Computed values

double perovskite TiMnLa₂O₆ / r²SCAN / integrated molar absorption coefficient of the strongest IR line: 1328 km/mol per formula unit / volume-normalised total infrared band strength: 98.47 km/mol per Å³ / ratio of strongest-line to total infrared intensity (I_max/I_tot): 11 % / highest zone-centre vibrational wavenumber excluding the longitudinal-optical (LO) shift: 656 cm-1